## tetragonal Mg$_2$CoPtCu$_4$ (I4/mmm)
HSE06 hybrid DFT results
remark: not the ground state
unit cell volume: 220.2 Å³
number of formula units Z: 2

## orthorhombic SnSiO$_3$ (Cmcm)
vdW-DF results
remark: doubtful: it relaxed to a cell whose proportions differ from the given one's by over 8%
cell volume V (Z = 4): 242.8 Å³

## CoPd3Ni3 (R3m)
EAM (force field) results
volume of the unit cell (hexagonal axes, 21 atoms): 271.2 Å³

## rhombohedral CdHg$_2$ZnTe$_4$ (R3m)
WC results
unit cell volume (hexagonal axes, 24 atoms): 797.7 Å³
volume per atom: 33.24 Å³

## orthorhombic Cd$_3$STe$_2$ (Imm2)
PET-OMAD-S (machine-learned potential) results
unit cell volume (Z = 2): 368.9 Å³
volume per atom: 30.74 Å³

## tetragonal MgLaPd$_2$Si (I$\bar{4}$m2)
DFT (PBEsol) results
cell volume: 193.3 Å³
number of formula units Z: 2

## rhombohedral Rh (R$\bar{3}$m)
GFN1-xTB (tight binding) results
cell volume V (hexagonal axes): 129.0 Å³
number of atoms in the cell: 9

## chalcopyrite MgSiN$_2$
PET-OMAD-S (machine-learned potential) results
conventional cell volume: 170.3 Å³
number of formula units Z: 4

## tetragonal BaSrHfZrO$_6$ (I$\bar{4}$)
BLYP results
unit-cell volume (20 atoms): 299.9 Å³

## trigonal Te (P3$_1$21)
PBE+D3(BJ) results
cell volume V: 95.29 Å³
number of atoms in the cell: 3

## Ga2Al3P2As3 (Cm)
DFT (PBE) results
unit-cell volume: 449.3 Å³
number of formula units Z: 2
volume per atom: 22.46 Å³

## NaFeRhF6 (P42nm)
PBE+U results
unit cell volume: 236.7 Å³
number of atoms in the cell: 18

## orthorhombic PtLiGe$_2$ (Pnnm)
SevenNet-l3i5 (machine-learned potential) results
cell volume (8 atoms): 130.2 Å³

## orthorhombic TiPtSi$_2$ (Pmmm)
PET-MAD-S 1.6 (machine-learned potential) results
remark: doubtful: it relaxed to a cell whose proportions differ from the given one's by over 8%
unit-cell volume: 56.03 Å³
number of formula units Z: 1

## hexagonal FrSnAs (P6$_3$mc)
r2SCAN+rVV10 results
cell volume V (6 atoms): 218.1 Å³

## monoclinic Nb$_2$NiSe$_4$S$_2$ (C2/m)
r2SCAN+rVV10 results
volume of the unit cell: 371.5 Å³
number of formula units Z: 2

## tetragonal Li$_2$BaGeO$_4$ (I$\bar{4}$2m)
DFT (PBEsol) results
conventional cell volume (16 atoms): 205.0 Å³
volume per atom: 12.81 Å³

## PtHfSe2S2 (P-3m1)
r2SCAN+D4 results
volume of the unit cell: 136.3 Å³
number of formula units Z: 1
volume per atom: 22.71 Å³

## rhombohedral PdAlO$_2$ (R$\bar{3}$m)
HSE06 hybrid DFT results
unit cell volume (hexagonal axes): 123.6 Å³
number of formula units Z: 3

## hexagonal HfTaC$_2$ (P$\bar{6}$m2)
MACE-MPA-0 (machine-learned potential) results
unit cell volume (Z = 1): 54.73 Å³

## orthorhombic Zr$_2$AgAuIn$_4$ (Amm2)
HSE06 hybrid DFT results
volume of the conventional unit cell (Z = 2): 333.6 Å³

## rhombohedral Mg$_2$Ga$_2$O$_5$ (R3m)
DFT-LDA results
volume of the unit cell (hexagonal axes, 27 atoms): 287.4 Å³

## TiGe3O8 (C222)
PET-MAD-S 1.6 (machine-learned potential) results
cell volume V (Z = 2): 254.9 Å³

## tetragonal Pr$_5$Cr$_2$Sb (I4/mcm)
DFT (PBE) results
conventional cell volume (32 atoms): 935.0 Å³

## rhombohedral Sr$_2$FeRhO$_6$ (R$\bar{3}$m)
r2SCAN meta-GGA results
unit cell volume (hexagonal axes): 741.6 Å³
number of formula units Z: 6

## tetragonal Co$_2$CrSi (I4/mmm)
DFT (PBE) results
unit cell volume (Z = 2): 88.32 Å³

## theta-Al$_2$O$_3$
r2SCAN meta-GGA results
unit cell volume: 187.3 Å³
number of atoms in the cell: 20

## tetragonal Y$_2$Sc$_2$Sn$_2$N (I4/mmm)
BEEF-vdW results
unit cell volume: 314.7 Å³
number of formula units Z: 2

## cubic MnFe$_2$As (Fm$\bar{3}$m)
r2SCAN meta-GGA results
cell volume (16 atoms): 187.0 Å³
volume per atom: 11.69 Å³

## double perovskite NaPr$_2$IrO$_6$
r2SCAN meta-GGA results
unit-cell volume (20 atoms): 262.8 Å³

## hexagonal WO$_3$ (P$\bar{6}$2m)
r2SCAN+rVV10 results
unit cell volume (12 atoms): 179.5 Å³
volume per atom: 14.96 Å³

## chalcopyrite CdSiAs$_2$ (I$\bar{4}$2d)
mBEEF results
unit-cell volume (Z = 4): 382.9 Å³
volume per atom: 23.93 Å³